Ba₂SnTe₂Se₂ [P2₁/m] was studied in r²SCAN+rVV10, where its bulk over shear modulus equals 1.98, its longitudinal sound speed equals 2.98 km/s, its transverse sound speed equals 1.64 km/s, its mean sound speed equals 1.82 km/s, its Debye temperature equals 166 K and its minimum lattice thermal conductivity equals 0.32 W/(m K). BaSr₃S₄ [P4/mmm] (at T = 600 K) was studied in r²SCAN+rVV10, where its lattice thermal conductivity equals 3.2 W/(m K), its isotopically pure lattice thermal conductivity equals 3.2 W/(m K), its lattice thermal conductivity in 100 nm grains equals 2.1 W/(m K), its lattice thermal diffusivity equals 2.2 mm²/s, its isochoric heat capacity equals 1.42 MJ/(m³ K) and its heat capacity weighted anharmonic linewidth percent of frequency equals 5.0. Cs₃NaNp₂Te₆ [C2/m] was studied in r²SCAN+rVV10, where its theoretical least direct gap equals 0.94 eV and its theoretical band gap with spin-orbit coupling equals 0.79 eV. Within DFT-r2SCAN, Zr₂TaIn [P4/mmm] is found to have an interband ε2 (0.5 eV) of 41, an interband ε2 (0.75 eV) of 33, an interband ε2 (1 eV) of 25, an interband ε2 (1.25 eV) of 19, an interband ε2 (1.5 eV) of 18 and an interband ε2 (2 eV) of 18. Mn₂O(SO₄) [I4₁/amd] was studied in r²SCAN+U, where its energy of formation equals -1.8 eV per atom. LaAu₂Sn [Fm-3m] was studied in DFT-r2SCAN, where its bulk modulus equals 86 GPa. Within DFT (LDA), MoO3 [C2/c] is found to have a density of 4.32 g/cm³ and an energy above competing phases of 63 meV/atom. When MoO3 (Pnma) is measured, the density is 4.7 g/cm³ (298 K). Within DFT-r2SCAN, Ni₆Ge₂Si [P-6] is found to have a resistivity at 300 K of 15 μΩ cm. YInTe₂ [P3m1] was studied in r²SCAN+rVV10, where its electron density of states mass equals 2.6 m_e, its effective density of conduction states at 300 K equals 1e+20 per cm³, its distance to the next conduction band equals 0.30 eV, its hole mass equals 0.32 m_e, its hole density of states mass equals 1.1 m_e and its effective density of valence states at 300 K equals 3e+19 per cm³. Within r²SCAN+rVV10, C₁₂H₁₂Cl₄N₂O₂Pu [P-1] is found to have a net moment of 0.1 μB per atom. KCuTiSe₃ [P2₁/m] was studied in Boltzmann equation in the hybrid HSE06, where its share of the lattice thermal conductivity that is tunnelling between modes at 300 K by the Boltzmann equation in HSE06 equals 12.34 %, its ratio of the best direction's lattice thermal conductivity to the worst's at 300 K by the Boltzmann equation in HSE06 equals 4.39, its lattice thermal conductivity in its worst direction at 300 K by the Boltzmann equation in HSE06 equals 0.61 W/(m K), its mean width of the phonons, as a share of their frequency, at 300 K by the Boltzmann equation in HSE06 equals 3.96 % and its mean lattice thermal conductivity in HSE06 at 300 K equals 1.7 W/(m K). TaNb₆Sb [Pm-3] was studied in DFT-r2SCAN, where its mean Bader charge (Ta) equals -0.30 e, its mean Bader charge (Nb) equals 0.25 e and its mean Bader charge (Sb) equals -1.20 e. Within DFT-r2SCAN, a (10-11)-oriented surface of Ti₃NbAl₂C₂ [P3m1] (Nb termination above C) is found to have a work function of 3.6 eV. Rb₂CuScCl₆ [Fm-3m] was studied in r²SCAN+rVV10, where its band centre from the valence band top (filled shells, Cl 3p) equals -3.81 eV. VAlAsO [P4/nmm] was studied in DFT-r2SCAN, where its mean Bader charge (V) equals 0.77 e, its mean Bader charge (Al) equals 2.37 e, its mean Bader charge (As) equals -1.38 e and its mean Bader charge (O) equals -1.77 e. Within DFT-r2SCAN, GdIrZn₄ [F-43m] is found to have an energy of formation of -0.4 eV per atom.